Calculations on Y(BH<sub>4</sub>)Br<sub>2</sub> [I222, orthorhombic] with r2SCAN+rVV10 yield a M<sub>tot</sub> of 0.00 μB per formula unit.
Calculations on SrGaSnH [P3m1, trigonal] with DFT-HSE06 yield a magnetic moment of 0.00 μB/formula unit.